Simulation summary

Task: estimate the r²SCAN result for Cu$_6$BeSnS$_8$ in F$\bar{4}$3m.
Answer: E_above_hull 38 meV per atom, cohesive energy 3.82 eV atom⁻¹, DOS at E$_F$ 0.67 per eV per atom, bare Sommerfeld coefficient 25.3 mJ/(mol K²), mass per unit volume 4.46 g/cm^3 and SOC-corrected formation energy -0.442 eV atom⁻¹

Q: What does r²SCAN+rVV10 give for FeOTe in Pmma?
A: The E_above_hull is 216 meV per atom, the cohesive energy is 4.21 eV atom⁻¹, the DOS at E$_F$ is 0.56 per eV per atom, the bare Sommerfeld coefficient is 3.96 mJ/(mol K²), the mass per unit volume is 6.60 g/cm^3 and the SOC-corrected formation energy is -0.784 eV atom⁻¹.

Q: What does r²SCAN give for ScTa$_2$Ru$_2$ in Cmcm?
A: The E_above_hull is 66 meV per atom, the cohesive energy is 6.99 eV atom⁻¹, the DOS at E$_F$ is 0.35 per eV per atom, the bare Sommerfeld coefficient is 4.15 mJ/(mol K²), the mass per unit volume is 12.31 g/cm^3 and the SOC-corrected formation energy is -0.486 eV atom⁻¹.

Task: estimate the r²SCAN result for La2TaPt3Si4 in P-4m2.
Answer: E_above_hull 55 meV per atom, cohesive energy 6.20 eV atom⁻¹, DOS at E$_F$ 0.36 per eV per atom, bare Sommerfeld coefficient 8.4 mJ/(mol K²), mass per unit volume 10.24 g/cm^3 and SOC-corrected formation energy -1.043 eV atom⁻¹

Task: estimate the r²SCAN result for Mg$_2$Pd$_2$Au$_3$ in C2/m.
Answer: E_above_hull 55 meV per atom, cohesive energy 3.63 eV atom⁻¹, DOS at E$_F$ 0.30 per eV per atom, bare Sommerfeld coefficient 4.97 mJ/(mol K²), mass per unit volume 12.24 g/cm^3 and SOC-corrected formation energy -0.513 eV atom⁻¹

Task: estimate the r²SCAN result for Ti$_2$IrCu in P4/mmm.
Answer: E_above_hull 29 meV per atom, cohesive energy 5.66 eV atom⁻¹, DOS at E$_F$ 0.85 per eV per atom, bare Sommerfeld coefficient 8.00 mJ/(mol K²), mass per unit volume 10 g/cm^3 and SOC-corrected formation energy -0.559 eV atom⁻¹

Q: What does r²SCAN+U give for Fe$_2$IrO$_6$ in P4$_2$/mnm?
A: The E_above_hull is 25 meV per atom, the DOS at E$_F$ is 0.39 per eV per atom, the bare Sommerfeld coefficient is 8.28 mJ/(mol K²), the mass per unit volume is 7.06 g/cm^3 and the SOC-corrected formation energy is -1.294 eV atom⁻¹.

Q: What does r²SCAN give for NbNi$_4$Ga in C2/m?
A: The E_above_hull is 90 meV per atom, the cohesive energy is 4.89 eV atom⁻¹, the DOS at E$_F$ is 0.67 per eV per atom, the bare Sommerfeld coefficient is 9.42 mJ/(mol K²) and the mass per unit volume is 9.04 g/cm^3.

Q: What does r²SCAN give for ZrCuAuIn in F$\bar{4}$3m?
A: The E_above_hull is 88 meV per atom, the cohesive energy is 4.23 eV atom⁻¹, the DOS at E$_F$ is 0.33 per eV per atom, the bare Sommerfeld coefficient is 3.12 mJ/(mol K²), the mass per unit volume is 10.76 g/cm^3 and the SOC-corrected formation energy is -0.393 eV atom⁻¹.

Task: estimate the r²SCAN result for Ca$_6$Pd$_2$Ag in Immm.
Answer: E_above_hull 34 meV per atom, cohesive energy 3.03 eV atom⁻¹, DOS at E$_F$ 0.56 per eV per atom, bare Sommerfeld coefficient 11.97 mJ/(mol K²) and mass per unit volume 3.55 g/cm^3

Task: estimate the r²SCAN result for BaSc$_4$Zn$_5$ in P4/mmm.
Answer: E_above_hull 55 meV per atom, cohesive energy 2.86 eV atom⁻¹, DOS at E$_F$ 0.70 per eV per atom, bare Sommerfeld coefficient 16.5 mJ/(mol K²) and mass per unit volume 5.19 g/cm^3

Q: What does r²SCAN give for Ni3Se8 in R-3?
A: The E_above_hull is 31 meV per atom, the cohesive energy is 3.34 eV atom⁻¹, the DOS at E$_F$ is 0.38 per eV per atom, the bare Sommerfeld coefficient is 9.9 mJ/(mol K²) and the mass per unit volume is 6.30 g/cm^3.